Calculated properties

According to r2SCAN, K3Sr2PaO6 (space group C2/m) has a ΔE_hull of 0.0 meV per atom, a cohesive energy E_c of 5.29 eV per atom, a density of 4.81 g/cm3 and a formation energy per atom including spin-orbit coupling of -2.839 eV per atom.
According to r2SCAN, HfPd7Au4 (space group P-1) has a Hf–Pd nearest-neighbor distance of 2.74 angstrom, a minimum Pd–Pd interatomic distance of 2.77 angstrom and a Pd–Au nearest-neighbor distance of 2.79 angstrom.
At the r2SCAN level, orthorhombic Mo5TeO16 shows an E_f of -2.0 eV per atom.
At the r2SCAN+rVV10 level, CaYBiSe4 (space group P2/m) shows a compression modulus of 45 GPa.
According to r2SCAN+rVV10, Sn4GeTe4Se (space group R3m) has a 5s-projected electron count per Sn site in the occupied bands of 1.9, a Sn 5s-band center vs. VBM (occupied states) of -6.53 eV, a 5p-projected electron count per Sn site in the occupied bands of 2.0, a 4s-projected electron count per Ge site in the occupied bands of 1.9, a Ge 4s-band center vs. VBM (occupied states) of -7.69 eV and a 4p-projected electron count per Ge site in the occupied bands of 2.1.
At the r2SCAN+D3(BJ) level, TaVPt6 (space group Cmmm) (+2.4% biaxial strain in the (001) plane) shows a calculated VBM–CBM gap of 0.0 eV.
According to r2SCAN, ErCo9Si2 (space group I41/amd) has an E_f of -0.2 eV per atom.
According to PBEsol, InAl4P4As (space group R3m) (uniaxial strain ε = +2% along [1-100]) has a lowest zone-center optical phonon frequency (negative if imaginary) of 47.65 cm-1, a mean high-frequency relative permittivity of 9.032 and a directionally averaged long-wavelength refractive index of 3.005.
At the r2SCAN level, a Pb4Sn2Ta2O13(101) slab (space group Imm2) shows a specific surface energy of 0.9 J/m^2.
According to r2SCAN, Ti2Zn (space group Cmcm) has a titanium 3d density of states at the Fermi energy per eV per titanium atom of 0.82 and a zinc 3d density of states at the Fermi energy per eV per zinc atom of 0.013.
At the r2SCAN level, IrBiP (space group P21/c) (at 300 K) shows a frequency at which the normalised accumulated lattice thermal conductivity for 100 nm crystallites reaches 50% of 74 cm-1 and a frequency at which the normalised accumulated lattice thermal conductivity for 100 nm crystallites reaches 90% of 126 cm-1.
At the r2SCAN level, SrCuAu4Al2 (space group R-3m) shows an unscreened Drude plasma energy of 5.74 eV, a lowest of the three principal unscreened plasma energies of 2.93 eV, a lowest bulk plasmon energy of 11.90 eV, a plasmonic figure of merit −ε′/ε″ at 633 nm of 0.60, a solar-weighted absorptance of an optically thick sample of 28 % and a luminous transmittance T_lum for a 10 nm thin film of 26 %.
According to r2SCAN, K2CrWN4 (space group P1) has a size of the spin moment per chromium atom with spin-orbit interaction included of 1.35 Bohr magnetons.
According to HSE06, NpO(PO4) (space group Pnma) has a calculated direct band gap of 3.31 eV.
According to r2SCAN, a SrMg4Ga2(001) slab (space group Cmmm) (outermost layer half a layer of SrMg2, subsurface Mg2Ga2) has an outward shift δz of outer Sr atoms with respect to mid-slab of -0.39 angstrom and an outward shift δz of outer Mg atoms with respect to mid-slab of -0.36 angstrom.
In experiments on SiO2 (amorphous), the electron mass is 0.5 m_e (film, tunnelling effective mass, thermally grown thin oxide, Fowler-Nordheim tunnelling). At the HSE06 level, SiO2 (space group P6322) (uniaxial strain ε = -0.8% along [11-20]) shows a conduction-band effective mass of 0.57 m0.